Computed values

r²SCAN gives La2ZnGa3Al4 (space group P-4m2, tetragonal) a quadrupole coupling size (Zn) of 16.1 MHz and a highest NQR line (Zn) of 4.82 MHz.
r2SCAN+SOC gives anatase-type tantalum oxynitride a undoped conductivity over relaxation time (900 K) of 3.5e-05 ×10¹⁸ per Ω m s.
vdW-DF3-opt1 predicts that zirconium ditelluride (space group R-3m, rhombohedral) (remark: without LO-TO splitting) has a highest zone-center phonon frequency of 210 cm⁻¹.
r²SCAN predicts that Ti2FeIr2AgAl2 (space group P-4m2, tetragonal) has a resistivity times mean free path along worst axis of 17.3 ×10⁻¹⁶ Ω m².
r2SCAN+rVV10 gives RaCd2Sb2 (space group P-3m1, trigonal) a distance to the next valence band of 0.00 eV.
r²SCAN gives CaInGaO4 (space group Pnma, orthorhombic) a density of 4.99 g/cm³, an energy above competing phases of -7 meV/atom and a cohesive energy of 5.04 eV/atom.
LDA gives In2GaNSb2 (space group P3m1, trigonal) (+1.5% (11-20) biaxial strain) a volume of 25 Å³ per atom.
r²SCAN predicts that the CePt4In(111) surface (space group F-43m, cubic) (3 Pt termination above In) has a work function of 4.6 eV.